When KP8 (No. 1) is calculated with r²SCAN+rVV10, the density is 2.03 g/cm³, the energy above competing phases is 31 meV/atom and the cohesive energy is 3.43 eV/atom. When F7GdZr (No. 4) is calculated with r2SCAN meta-GGA, the density is 4.41 g/cm³, the energy above competing phases is 19 meV/atom and the cohesive energy is 5.95 eV/atom. We ran r²SCAN+rVV10 on BiCaIO2 (No. 107) and found that its density is 6.44 g/cm³, its energy above competing phases is 11 meV/atom and its cohesive energy is 4.42 eV/atom. When zircon-type hafnium silicate is calculated with DFT (PBE), the density is 6.77 g/cm³, the energy above competing phases is -15 meV/atom and the cohesive energy is 7.05 eV/atom. Experiment gives it a density of 7 g/cm³ (tetragonal, 298 K). We ran rev-vdW-DF2 on potassium aurate (No. 47) and found that its density is 6.98 g/cm³ and its energy above competing phases is -99 meV/atom. Measurements on KAuO2 (Pmmm) find a density of 7.06 g/cm³ (X-ray powder diffraction). We ran r2SCAN meta-GGA on rubidium hexafluoroantimonate (No. 225) and found that its density is 2.58 g/cm³, its energy above competing phases is 32 meV/atom and its cohesive energy is 3.83 eV/atom. When CInTi2 MAX phase is calculated with r2SCAN meta-GGA, the density is 6.13 g/cm³ and the states at Fermi level is 0.28 per eV per atom. Experiment gives CInTi2 (P63/mmc) a density of 6.19 g/cm³ (X-ray diffraction). When Li4SnS4 (I-4) is calculated with r2SCAN meta-GGA, the density is 2.38 g/cm³, the energy above competing phases is 44 meV/atom and the cohesive energy is 3.54 eV/atom. Experiment gives Li4SnS4 (orthorhombic, Pnma) a density of 2.552 g/cm³ (X-ray density).